DFT results

We ran r2SCAN+rVV10 on K₃NpCl₆ (space group R-3) and found that its sizes of spin moments (with spin-orbit coupling, Np) is 3.56 μB and its net spin moment (with spin-orbit coupling) is 3.88 μB per formula unit.

We ran r2SCAN+rVV10 on Na3Th2PaTe6 (space group C2/m) and found that its sizes of spin moments (with spin-orbit coupling, Pa) is 1.38 μB.

When Li₂Cu₂US₄ (space group C2/m) is calculated with r2SCAN, the sizes of spin moments (with spin-orbit coupling, U) is 1.78 μB.

We ran r2SCAN on Ra2PtPuO6 (space group Fm-3m) and found that its sizes of spin moments (with spin-orbit coupling, Pu) is 3.28 μB.

When InCr₂V₂Te₈ (space group Imm2) is calculated with r2SCAN+rVV10, the sizes of spin moments (with spin-orbit coupling, Cr) is 3.12 μB, the sizes of spin moments (with spin-orbit coupling, V) is 1.98 μB, the sizes of spin moments (with spin-orbit coupling, Te) is 0.17 μB and the net spin moment (with spin-orbit coupling) is 9.21 μB per formula unit.

When CsCeSnSe₄ (space group P2₁/m) is calculated with r2SCAN+rVV10, the sizes of spin moments (with spin-orbit coupling, Ce) is 1.00 μB.

We ran r2SCAN on UMnGa₅ (space group P4/mmm) and found that its sizes of spin moments (with spin-orbit coupling, U) is 2.17 μB and its sizes of spin moments (with spin-orbit coupling, Mn) is 3.09 μB.

We ran r2SCAN+rVV10 on C₆H₁₆Br₆N₄O₄Re (space group P-1) and found that its sizes of spin moments (with spin-orbit coupling, Re) is 1.93 μB and its net spin moment (with spin-orbit coupling) is 2.94 μB per formula unit.

We ran r2SCAN on Na₂PuZr₂S₆ (space group C2/m) and found that its sizes of spin moments (with spin-orbit coupling, Pu) is 4.59 μB and its sizes of spin moments (with spin-orbit coupling, Zr) is 0.20 μB.

We ran r2SCAN on Ra₂YReO₆ (space group Fm-3m) and found that its sizes of spin moments (with spin-orbit coupling, Re) is 0.82 μB.

We ran r2SCAN on La₂NiPt₆B (space group R-3m) and found that its sizes of spin moments (with spin-orbit coupling, Ni) is 0.88 μB.

When HfFe₂P₂ (space group P-3m1) is calculated with r2SCAN, the sizes of spin moments (with spin-orbit coupling, Fe) is 1.93 μB.

When PtScF₆ (space group P-1) is calculated with r2SCAN, the sizes of spin moments (with spin-orbit coupling, Pt) is 0.54 μB.

When Ni5Ir (space group P4/mmm) is calculated with r2SCAN, the sizes of spin moments (with spin-orbit coupling, Ni) is 0.80 μB, the sizes of spin moments (with spin-orbit coupling, Ir) is 0.59 μB and the net spin moment (with spin-orbit coupling) is 4.28 μB per formula unit.

We ran r2SCAN on Yb₂RhRuO₆ (space group C2/m) and found that its sizes of spin moments (with spin-orbit coupling, Yb) is 0.56 μB, its sizes of spin moments (with spin-orbit coupling, Ru) is 0.90 μB and its net spin moment (with spin-orbit coupling) is 2.79 μB per formula unit.

When WMo₃Fe₈ (space group P3m1) is calculated with r2SCAN, the sizes of spin moments (with spin-orbit coupling, Fe) is 2.69 μB and the net spin moment (with spin-orbit coupling) is 21.34 μB per formula unit.

When Rb₃BaAc₂O₆ (space group C2/m) is calculated with r2SCAN, the sizes of spin moments (with spin-orbit coupling, O) is 0.14 μB and the net spin moment (with spin-orbit coupling) is 0.88 μB per formula unit.

We ran r2SCAN+rVV10 on Tl₂Pu₂Br₇ (space group Cmmm) and found that its sizes of spin moments (with spin-orbit coupling, Pu) is 5.05 μB and its net spin moment (with spin-orbit coupling) is 10.72 μB per formula unit.

We ran r2SCAN on Gd9Bi5O5 (space group P4/n) and found that its sizes of spin moments (with spin-orbit coupling, Gd) is 6.85 μB.

We ran r2SCAN+U on Ra₂Mn(OH)₆ (space group P2₁/c) and found that its sizes of spin moments (with spin-orbit coupling, Mn) is 4.23 μB.

When Ce₅PuN₆ (space group C2/m) is calculated with r2SCAN, the sizes of spin moments (with spin-orbit coupling, Ce) is 0.53 μB and the sizes of spin moments (with spin-orbit coupling, Pu) is 3.95 μB.

We ran r2SCAN+rVV10 on K₃Ce₃PaSe₈ (space group R-3m) and found that its sizes of spin moments (with spin-orbit coupling, Ce) is 1.00 μB, its sizes of spin moments (with spin-orbit coupling, Pa) is 0.88 μB and its net spin moment (with spin-orbit coupling) is 2.04 μB per formula unit.

When Fr3PuO4(OH)2·3H2O (space group C2/c) is calculated with r2SCAN+U, the sizes of spin moments (with spin-orbit coupling, Pu) is 0.92 μB and the net spin moment (with spin-orbit coupling) is 0.96 μB per formula unit.

We ran r2SCAN+rVV10 on Fr₂CoMnS₄ (space group Fddd) and found that its sizes of spin moments (with spin-orbit coupling, Co) is 2.39 μB, its sizes of spin moments (with spin-orbit coupling, Mn) is 3.11 μB and its sizes of spin moments (with spin-orbit coupling, S) is 0.15 μB.